Calculated properties

hexagonal Hf (10-11)/rhombohedral CuAlO2 (11-20) stack by r2SCAN+rVV10 (remark: this method failed a lab check: work of separation) => work of separation per unit area 2.88 J/m^2
Cmcm Zr3AlN(001) on R32 Ni3Se2(01-12) by r2SCAN+rVV10 => work of separation per unit area 3.09 J/m^2, minimum atom–atom distance between film and substrate 2.34 angstrom, ΔΦ (Zr3AlN relative to Ni3Se2) -1.02 eV
rhombohedral CaSnO3 (01-12)/cubic CrN (100) stack by r2SCAN+rVV10 => work of separation per unit area 1.82 J/m^2, minimum atom–atom distance between film and substrate 1.99 angstrom, interface dipole -0.724 eV
Ag (111)/Ta-ended tungsten carbide-type TaN (0001) by r2SCAN+rVV10 => interface separation energy 3.69 J/m^2, metal–substrate work of adhesion Wa (not exceeding 2σ_metal) 2.48 J/m^2, Young's contact angle 0 degrees, metal–substrate distance 2.35 angstrom
orthorhombic SiSe2 (100)/monoclinic AlGa3N4 (010) [wurtzite (11-20)] stack by r2SCAN+rVV10 => work of separation per unit area 0.30 J/m^2, minimum atom–atom distance between film and substrate 2.67 angstrom, interface dipole -0.67 eV
cubic ErAs (100)/tetragonal ZrAl3 (001) stack by r2SCAN+rVV10 => work of separation per unit area 2.19 J/m^2, minimum atom–atom distance between film and substrate 2.71 angstrom, ΔΦ (ErAs relative to ZrAl3) -0.134 eV
P42/mnm SnO2(110) on I4/mmm Ca4Bi2O(001), fit 2 by r2SCAN+rVV10 => work of separation per unit area 1.31 J/m^2, minimum atom–atom distance between film and substrate 2.25 angstrom
tetragonal Pt2Si (100)/orthorhombic ZnSiN2 (100) stack by r2SCAN+rVV10 (remark: this method failed a lab check: work of separation) => work of separation per unit area 2.14 J/m^2
P63/mmc Pm(0001) on Pnnm RuAs2(101), fit 2 by r2SCAN+rVV10 (remark: this method failed a lab check: work of separation) => work of separation per unit area 3.32 J/m^2
cubic Al (111)/cubic ZrO2 (111) stack by r2SCAN+rVV10 (remark: this method failed a lab check: work of separation) => work of separation per unit area 1.00 J/m^2
P-4m2 Ga2AsP(100) [zincblende (110)] on Fdd2 Sr3As4(010) by r2SCAN+rVV10 => work of separation per unit area 0.815 J/m^2, minimum atom–atom distance between film and substrate 2.47 angstrom, interface dipole 1.37 eV
Cu(001) on Ti-ended Ti3SiC2(0001) (312 MAX structure) by r2SCAN+rVV10 => interface separation energy 4.23 J/m^2, metal–substrate work of adhesion Wa (not exceeding 2σ_metal) 4.04 J/m^2, Young's contact angle 0 degrees, metal–substrate distance 2.13 angstrom
monoclinic As2Te3 (201)/monoclinic XeF3 (010) stack by r2SCAN+rVV10 => work of separation per unit area 0.17 J/m^2, minimum atom–atom distance between film and substrate 3.08 angstrom, interface dipole -0.26 eV
orthorhombic PbZrO3 (100)/cubic BN (110) stack by r2SCAN+rVV10 => work of separation per unit area 0.69 J/m^2, minimum atom–atom distance between film and substrate 1.40 angstrom, interface dipole -0.59 eV
cubic BN (110)/orthorhombic MgTi2O5 (001) stack by r2SCAN+rVV10 => work of separation per unit area 1.85 J/m^2, minimum atom–atom distance between film and substrate 1.48 angstrom, interface dipole 1.99 eV
Im-3m Li(100) on Pm-3m VIr3(100) by r2SCAN+rVV10 => work of separation per unit area 3.42 J/m^2, minimum atom–atom distance between film and substrate 2.56 angstrom, ΔΦ (Li relative to VIr3) -2.13 eV